When Ca$_{2}$ScUS$_{6}$ in P2$_{1}$/c, no. 14 is calculated with DFT-r2SCAN, the electron DOS mass m$_{de}$ is 4.0 m₀, the effective conduction band density of states (300 K) is 2e+20 cm⁻³, the energy of the next same-spin conduction band above the lowest conduction band is 0.00 eV, the DOS effective mass m*$_{DOS}$ (holes) is 28 m₀, the effective density of states in the valence band at room temperature is 3.7e+21 cm⁻³ and the E(VB) − E(VB−1) in the spin channel of the valence-band maximum is 0.00 eV.
When C$_{17}$H$_{40}$N$_{8}$O$_{10}$ in C2, no. 5 is calculated with r²SCAN+rVV10, the electron DOS mass m$_{de}$ is 4.2 m₀, the effective conduction band density of states (300 K) is 2.2e+20 cm⁻³, the CB1–CB2 separation is 0.12 eV, the effective mass of holes is 34 m₀, the DOS effective mass m*$_{DOS}$ (holes) is 13 m₀ and the effective density of states in the valence band at room temperature is 1.2e+21 cm⁻³.
We ran DFT-r2SCAN on Na$_{4}$PbSi$_{2}$S$_{6}$ in C2, no. 5 and found that its electron DOS mass m$_{de}$ is 1.5 m₀, its effective conduction band density of states (300 K) is 4.5e+19 cm⁻³, its CB1–CB2 separation is 0.47 eV, its effective mass of holes is 1.1 m₀, its DOS effective mass m*$_{DOS}$ (holes) is 1.8 m₀ and its effective density of states in the valence band at room temperature is 6e+19 cm⁻³.
We ran DFT-r2SCAN on Cs$_{2}$Pa$_{3}$PuO$_{12}$ in R$\bar{3}$m, no. 166 and found that its electron DOS mass m$_{de}$ is 20 m₀, its effective conduction band density of states (300 K) is 2.3e+21 cm⁻³, its energy of the next same-spin conduction band above the lowest conduction band is 0.00 eV, its effective mass of holes is 2.8 m₀, its DOS effective mass m*$_{DOS}$ (holes) is 2.7 m₀ and its effective density of states in the valence band at room temperature is 1.1e+20 cm⁻³.
We ran DFT-r2SCAN on RbPuSbO$_{6}$ in Imma, no. 74 and found that its electron DOS mass m$_{de}$ is 1.6 m₀, its effective conduction band density of states (300 K) is 5e+19 cm⁻³, its energy of the next same-spin conduction band above the lowest conduction band is 0.12 eV, its effective mass of holes is 6.8 m₀, its DOS effective mass m*$_{DOS}$ (holes) is 7.6 m₀ and its effective density of states in the valence band at room temperature is 5.2e+20 cm⁻³.
We ran r²SCAN+U on BiCrF$_{5}$ in C2/c, no. 15 and found that its electron DOS mass m$_{de}$ is 3.6 m₀, its effective conduction band density of states (300 K) is 1.7e+20 cm⁻³, its energy of the next same-spin conduction band above the lowest conduction band is 0.08 eV, its effective mass of holes is 12 m₀, its DOS effective mass m*$_{DOS}$ (holes) is 11 m₀ and its effective density of states in the valence band at room temperature is 8.9e+20 cm⁻³.
When SrP$_{2}$O$_{6}$ in P$\bar{1}$, no. 2 is calculated with DFT-r2SCAN, the electron DOS mass m$_{de}$ is 0.52 m₀, the effective conduction band density of states (300 K) is 9.4e+18 cm⁻³, the CB1–CB2 separation is 1.83 eV, the effective mass of holes is 5.0 m₀, the DOS effective mass m*$_{DOS}$ (holes) is 5.7 m₀ and the effective density of states in the valence band at room temperature is 3.4e+20 cm⁻³.
We ran DFT-r2SCAN on K$_{2}$Sc(CO$_{3}$)(PO$_{4}$) in P2$_{1}$/m, no. 11 and found that its electron DOS mass m$_{de}$ is 11 m₀, its effective conduction band density of states (300 K) is 9.7e+20 cm⁻³, its CB1–CB2 separation is 0.00 eV, its effective mass of holes is 37 m₀, its DOS effective mass m*$_{DOS}$ (holes) is 18 m₀ and its effective density of states in the valence band at room temperature is 1.9e+21 cm⁻³.
We ran DFT-r2SCAN on K$_{6}$O(SO$_{4}$)$_{2}$ in Fm$\bar{3}$m, no. 225 and found that its electron DOS mass m$_{de}$ is 0.56 m₀, its effective conduction band density of states (300 K) is 1.1e+19 cm⁻³, its CB1–CB2 separation is 1.28 eV and its energy separation ΔE to the next valence band is 0.00 eV.
We ran r²SCAN+U+rVV10 on SrPb$_{2}$CrCl$_{8}$ in P2/m, no. 10 and found that its electron DOS mass m$_{de}$ is 20 m₀, its effective conduction band density of states (300 K) is 2.2e+21 cm⁻³, its energy of the next same-spin conduction band above the lowest conduction band is 1.18 eV, its effective mass of holes is 8.6 m₀, its DOS effective mass m*$_{DOS}$ (holes) is 7.7 m₀ and its effective density of states in the valence band at room temperature is 5.3e+20 cm⁻³.
We ran r²SCAN+rVV10 on Rb$_{4}$AgBr$_{5}$ in I4, no. 79 and found that its electron DOS mass m$_{de}$ is 0.40 m₀, its effective conduction band density of states (300 K) is 6.4e+18 cm⁻³, its CB1–CB2 separation is 2.18 eV, its effective mass of holes is 12 m₀, its DOS effective mass m*$_{DOS}$ (holes) is 19 m₀ and its effective density of states in the valence band at room temperature is 2.1e+21 cm⁻³.
We ran r²SCAN+rVV10 on BaYCuTe$_{2}$Se in Cmcm, no. 63 and found that its electron DOS mass m$_{de}$ is 0.51 m₀, its effective conduction band density of states (300 K) is 9.1e+18 cm⁻³, its CB1–CB2 separation is 0.50 eV, its effective mass of holes is 0.55 m₀, its DOS effective mass m*$_{DOS}$ (holes) is 0.62 m₀ and its effective density of states in the valence band at room temperature is 1.2e+19 cm⁻³.
We ran r²SCAN+rVV10 on Rb$_{2}$InP in Amm2, no. 38 and found that its electron DOS mass m$_{de}$ is 2.1 m₀, its effective conduction band density of states (300 K) is 7.5e+19 cm⁻³, its CB1–CB2 separation is 1.94 eV, its effective mass of holes is 0.88 m₀, its DOS effective mass m*$_{DOS}$ (holes) is 1.9 m₀ and its effective density of states in the valence band at room temperature is 6.6e+19 cm⁻³.
When Ba$_{2}$GdCl$_{7}$ in P2$_{1}$/c, no. 14 is calculated with r²SCAN+rVV10, the electron DOS mass m$_{de}$ is 38 m₀, the effective conduction band density of states (300 K) is 5.9e+21 cm⁻³, the energy of the next same-spin conduction band above the lowest conduction band is 0.00 eV, the energy separation to the opposite-spin conduction band minimum is 1.16 eV, the effective mass of holes is 14 m₀ and the DOS effective mass m*$_{DOS}$ (holes) is 7.8 m₀.
When KHoS$_{2}$ in R$\bar{3}$m, no. 166 is calculated with r²SCAN+rVV10, the electron DOS mass m$_{de}$ is 1.4 m₀, the effective conduction band density of states (300 K) is 4e+19 cm⁻³, the CB1–CB2 separation is 2.64 eV, the effective mass of holes is 0.84 m₀, the DOS effective mass m*$_{DOS}$ (holes) is 1.7 m₀ and the effective density of states in the valence band at room temperature is 5.3e+19 cm⁻³.
When BaLaCuS$_{3}$ in Pnma, no. 62 is calculated with r²SCAN+rVV10, the electron DOS mass m$_{de}$ is 0.79 m₀, the effective conduction band density of states (300 K) is 1.7e+19 cm⁻³, the CB1–CB2 separation is 0.15 eV, the effective mass of holes is 2.1 m₀, the DOS effective mass m*$_{DOS}$ (holes) is 3.6 m₀ and the effective density of states in the valence band at room temperature is 1.7e+20 cm⁻³.
We ran DFT-r2SCAN on GeNb2O6 in Cc and found that its electron DOS mass m$_{de}$ is 6.7 m₀, its effective conduction band density of states (300 K) is 4.4e+20 cm⁻³, its CB1–CB2 separation is 0.18 eV, its effective mass of holes is 2.0 m₀, its DOS effective mass m*$_{DOS}$ (holes) is 3.3 m₀ and its effective density of states in the valence band at room temperature is 1.5e+20 cm⁻³.
We ran r²SCAN+U+rVV10 on TlNiAsBr$_{6}$ in P312, no. 149 and found that its electron DOS mass m$_{de}$ is 11 m₀, its effective conduction band density of states (300 K) is 8.6e+20 cm⁻³, its energy of the next same-spin conduction band above the lowest conduction band is 0.03 eV, its effective mass of holes is 1.9 m₀, its DOS effective mass m*$_{DOS}$ (holes) is 1.8 m₀ and its effective density of states in the valence band at room temperature is 5.9e+19 cm⁻³.
When SrGa2P2 in R-3m is calculated with DFT-r2SCAN, the electron DOS mass m$_{de}$ is 1.3 m₀, the effective conduction band density of states (300 K) is 3.8e+19 cm⁻³, the CB1–CB2 separation is 0.73 eV, the effective mass of holes is 0.17 m₀, the DOS effective mass m*$_{DOS}$ (holes) is 0.20 m₀ and the effective density of states in the valence band at room temperature is 2.3e+18 cm⁻³.
We ran DFT-r2SCAN on BaLaGaO$_{4}$ in P2$_{1}$/m, no. 11 and found that its electron DOS mass m$_{de}$ is 0.78 m₀, its effective conduction band density of states (300 K) is 1.7e+19 cm⁻³, its CB1–CB2 separation is 0.74 eV, its effective mass of holes is 2.3 m₀, its DOS effective mass m*$_{DOS}$ (holes) is 4.9 m₀ and its effective density of states in the valence band at room temperature is 2.7e+20 cm⁻³.
We ran r²SCAN+rVV10 on KNb$_{2}$PS$_{10}$ in Pca2$_{1}$, no. 29 and found that its electron DOS mass m$_{de}$ is 6.1 m₀, its effective conduction band density of states (300 K) is 3.8e+20 cm⁻³, its CB1–CB2 separation is 0.00 eV, its effective mass of holes is 2.7 m₀, its DOS effective mass m*$_{DOS}$ (holes) is 6.3 m₀ and its effective density of states in the valence band at room temperature is 3.9e+20 cm⁻³.
We ran DFT-r2SCAN on K2Li2PuO4 in C2/m and found that its electron DOS mass m$_{de}$ is 17 m₀, its effective conduction band density of states (300 K) is 1.7e+21 cm⁻³, its energy of the next same-spin conduction band above the lowest conduction band is 0.01 eV, its effective mass of holes is 24 m₀, its DOS effective mass m*$_{DOS}$ (holes) is 20 m₀ and its effective density of states in the valence band at room temperature is 2.3e+21 cm⁻³.
When YMnO$_{4}$ in I4$_{1}$/amd, no. 141 is calculated with r²SCAN+U, the electron DOS mass m$_{de}$ is 5.2 m₀, the effective conduction band density of states (300 K) is 2.9e+20 cm⁻³, the energy of the next same-spin conduction band above the lowest conduction band is 0.55 eV, the effective mass of holes is 4.8 m₀, the DOS effective mass m*$_{DOS}$ (holes) is 4.2 m₀ and the effective density of states in the valence band at room temperature is 2.2e+20 cm⁻³.
When C$_{12}$H$_{16}$Cl$_{2}$CuN$_{4}$O$_{4}$ in P2$_{1}$/c, no. 14 is calculated with r²SCAN+rVV10, the electron DOS mass m$_{de}$ is 17 m₀, the effective conduction band density of states (300 K) is 1.8e+21 cm⁻³, the energy of the next same-spin conduction band above the lowest conduction band is 0.00 eV, the energy separation to the opposite-spin conduction band minimum is 0.48 eV, the DOS effective mass m*$_{DOS}$ (holes) is 14 m₀ and the effective density of states in the valence band at room temperature is 1.3e+21 cm⁻³.